| formula | space group | method | result |
|---|---|---|---|
| CaGaGeH | P3m1 | r2SCAN meta-GGA | volume of the unit cell (Z = 1) 70.37 Å³; volume per atom 17.59 Å³ |
| CaPt₅ | P6/mmm | PET-OMAD-S (machine-learned potential) | volume of the unit cell (6 atoms) 106.8 Å³ |